Q: What does rVV10 give for delta′-NbN (space group P63/mmc)?
A: The unit cell volume (Z = 2) is 44.91 Å³.